DFT results

Within r2SCAN, CsAlPH [P63mc, hexagonal] is found to have a mean net atomic charge of Cs from Bader analysis of 0.76 e, a mean net atomic charge of Al from Bader analysis of 2.17 e, a mean net atomic charge of P from Bader analysis of -2.13 e and a mean net atomic charge of H from Bader analysis of -0.80 e.

NaSc3Br8 [Cmc21, orthorhombic] was studied in r2SCAN+rVV10, where its E above hull equals 11 meV per atom, its energy of cohesion equals 3.97 eV atom⁻¹ and its mass density equals 3.93 g cm⁻³.